KSn₂P₂ in #166 / r2SCAN+rVV10 / electronic density of states N(EF) with SO coupling: 0.29 per eV per atom
K4Pu3ZrTe8 in R-3m / r2SCAN+rVV10 / electronic density of states N(EF) with SO coupling: 0.56 per eV per atom